DFT results

Within PET-OMat-S (machine-learned potential), Cu3Ag3Sn2Sb2 (Pm) is found to have a volume of the conventional unit cell (Z = 1) of 200.1 Å³ and a volume per atom of 20.01 Å³.

Ta2C (Fd-3m) was studied in MACE-MPA-0 (machine-learned potential), where its volume of the conventional unit cell equals 663.4 Å³ and its number of atoms in the cell equals 48.

Within PET-OMat-S (machine-learned potential), C14 Laves phase NbFe2 (P63/mmc) is found to have a volume of the conventional unit cell (Z = 4) of 156.9 Å³ and a volume per atom of 13.07 Å³.

URu2Si2 (I4/mmm) was studied in SevenNet-l3i5 (machine-learned potential) (remark: not the ground state), where its volume of the conventional unit cell equals 163.4 Å³ and its number of atoms in the cell equals 10.

Within OFR2, Ti3Mo (Amm2) is found to have a volume of the conventional unit cell (Z = 2) of 131.0 Å³ and a volume per atom of 16.38 Å³.

Within r2SCANh, TiGeO4 (P2/c) is found to have a volume of the conventional unit cell of 115.0 Å³ and a number of atoms in the cell of 12.

Within r2SCAN+D3(BJ), C10H4Bi2S2 (P21/c) is found to have a volume of the conventional unit cell (Z = 2) of 510.4 Å³.

Within GGA-PBEsol, YSc4N5 (R-3m) is found to have a volume of the conventional unit cell (hexagonal axes, Z = 3) of 352.4 Å³.

Within GGA-PBEsol, ZnGaAlSe4 (I-4) is found to have a volume of the conventional unit cell (Z = 2) of 330.0 Å³.

Sb2AsBi9 (P1) was studied in rev-vdW-DF2, where its volume of the conventional unit cell (Z = 1) equals 408.2 Å³ and its volume per atom equals 34.02 Å³.

Li2NiCuO4 (I-4m2) was studied in PET-OMat-S (machine-learned potential), where its volume of the conventional unit cell (Z = 2) equals 138.5 Å³.

Within GGA-PBE, Tb2Cu9Mn3P7 (Pm) is found to have a volume of the conventional unit cell of 297.8 Å³, a number of formula units Z of 1 and a volume per atom of 14.18 Å³.

GdAg8Hg15ZnB7Se32 (P-4) was studied in r2SCAN+rVV10, where its volume of the conventional unit cell (64 atoms) equals 1539 Å³ and its volume per atom equals 24.04 Å³.

Within r2SCAN+rVV10, brannerite-type MnV2O6 is found to have a volume of the conventional unit cell (18 atoms) of 196.2 Å³.

Within r²SCAN, SrCu2S2 (Fmmm) is found to have a volume of the conventional unit cell of 396.8 Å³ and a number of formula units Z of 4.

Within HSE, Pb4CdTe2Se3 (Cm) is found to have a volume of the conventional unit cell (20 atoms) of 618.9 Å³.

Within r2SCAN+U, CaNiO(AsO4) (P212121) is found to have a volume of the conventional unit cell (32 atoms) of 377.0 Å³.

HfZrTi2O8 (P2) was studied in GGA-PBEsol, where its volume of the conventional unit cell equals 152.0 Å³ and its number of formula units Z equals 1.

Sc6Sn2O (Fm-3m) was studied in r²SCAN, where its volume of the conventional unit cell equals 716.4 Å³ and its number of formula units Z equals 4.

cubic perovskite RbTaO3 was studied in r²SCAN, where its volume of the conventional unit cell equals 65.60 Å³ and its number of atoms in the cell equals 5.

Within TPSS, CoNi (P-6m2) is found to have a volume of the conventional unit cell of 21.04 Å³, a number of formula units Z of 1 and a volume per atom of 10.52 Å³.

MgCd3SeTe3 (R3m) was studied in PET-MAD-S 1.6 (machine-learned potential), where its volume of the conventional unit cell (hexagonal axes) equals 791.4 Å³ and its number of formula units Z equals 3.

Ti3Nb2Pd (P4/mmm) was studied in MACE-MPA-0 (machine-learned potential), where its volume of the conventional unit cell equals 101.9 Å³ and its number of formula units Z equals 1.

Within MACE-MPA-0+D3(BJ) (machine-learned potential), LiYTe2 (I41/amd) is found to have a volume of the conventional unit cell (16 atoms) of 439.3 Å³ and a volume per atom of 27.46 Å³.